Calculated properties

Within DFT-r2SCAN, monoclinic K3Tl2AcO6 [C2/m] is found to have a number of electrons in occupied 3p states per K atom of 5.9, a centroid of the occupied K 3p PDOS (E_VBM = 0) of -12.41 eV, a number of electrons in occupied 6s states per Tl atom of 0.9, a centroid of the occupied Tl 6s PDOS (E_VBM = 0) of -4.89 eV, a number of electrons in occupied 6p states per Tl atom of 0.7 and a centroid of the occupied Tl 6p PDOS (E_VBM = 0) of -2.21 eV.